We ran r²SCAN on GaAu₆Hf₂ in C2/m, monoclinic and found that its interband ε2 (3 eV) is 15 and its interband ε2 (5 eV) is 9.5.
When Ba2MgAg3In4 in P-4m2 is calculated with r²SCAN, the states at the Fermi level per eV per atom of its element (Ba 5d) is 0.76, the states at the Fermi level per eV per atom of its element (Ag 4d) is 0.064, the states at the Fermi level per eV per atom of its element (In 5s) is 0.050 and the states at the Fermi level per eV per atom of its element (In 5p) is 0.91.
We ran r²SCAN on the (110) surface of Np2Co2In in P4/mbm (ending in half a plane of In over Np) and found that its work function is 3.59 eV.
We ran r2SCAN+rVV10 on SnZnLi₂Se₄ in I4̄, tetragonal (temperature: 300) and found that its lattice thermal conductivity along c at 300 K by the Boltzmann equation in r2SCAN is 8.06 W/(m K).
We ran r²SCAN on SnPdY₂ in P2₁/m, monoclinic (remark: metallic, and in good metals electrons carry most of the heat) and found that its bulk over shear modulus is 2.13, its longitudinal sound speed is 4.34 km/s, its transverse sound speed is 2.33 km/s, its mean sound speed is 2.61 km/s, its Debye temperature is 264 K and its minimum lattice thermal conductivity is 0.58 W/(m K).
When Fm-3m CeO2(111) on R-3m YOF(0001) is calculated with r2SCAN+rVV10 with HSE06 band edges, the valence offset (film less substrate) is -0.36 eV and the conduction offset (film less substrate) is -3.55 eV.
When NbCaO₄ in P2₁/c, monoclinic is calculated with HSEsol, the calculated least direct gap is 3.83 eV and the density is 4.47 g/cm³.
When CaLaCrWO6 in Pc is calculated with r2SCAN+U, the effective density of valence states at 300 K is 2e+20 per cm³, the distance to the next valence band of its spin is 0.00 eV and the distance to the valence top of the other spin is 1.35 eV.
We ran r²SCAN on V₅KSe₈ in Cm, monoclinic and found that its electron mass (at 10° from the normal to the bc plane) is 1.9 m_e, its electron mass (at 10° from c) is 2.8 m_e and its electron mass (along b) is 7.8 m_e.
We ran r2SCAN with HSE06 band edges on the GaIn/SiO₂ interface (remark: a learned potential made the glass; doubtful) and found that its hole barrier is 5.172 eV.
We ran HSE on CuMg6ZnO8 in P4/mmm and found that its electronic permittivity is 3.49, its refractive index is 1.87, its birefringence is 0.000, its reflectance below the gap is 0.091 and its electronic polarisability is 16.2 Å³ per formula unit.
When Fd-3m C(110) on F-43m InAs(110) is calculated with r2SCAN+rVV10, the shortest distance across is 2.00 Å.
When ZrTa2Ti3Ge2Si in Amm2 is calculated with r2SCAN-L, the reflectance at 589 nm is 60.56 %, the refractive index at 589 nm is 2.833, the extinction coefficient at 589 nm is 3.747, the refractive index at 193 nm is 2.080 and the extinction coefficient at 193 nm is 2.345.
We ran r2SCAN+rVV10 on Hf₃In₂Se₆ in C2/m, monoclinic and found that its states at Fermi level with spin-orbit coupling is 0.36 per eV per atom.
When the In₀.₃₇₅Al₀.₀₆₂₅Ga₀.₅₆₂₅P/GaAs₀.₈₁₂₅P₀.₁₈₇₅ heterojunction on GaAs(001) is calculated with HSE06 + SOC, the electron barrier from the first layer into the second is -0.192 eV, the hole barrier from the first layer into the second is -0.397 eV, the calculated first layer's gap is 2.049 eV and the calculated second layer's gap is 1.459 eV.
We ran GGA-PBEsol on AlIn₃P₂As₂ in P3m1, trigonal (-3% strain applied along the [11̄00] axis) and found that its lowest optical phonon at the zone centre (negative if imaginary) is 34.42 cm⁻¹.